Calculations on YAg2In in Fm-3m with DFT (r2SCAN) yield an Ag–In nearest-neighbor distance of 3.01 angstrom and an Y–Ag nearest-neighbor distance of 3.01 angstrom.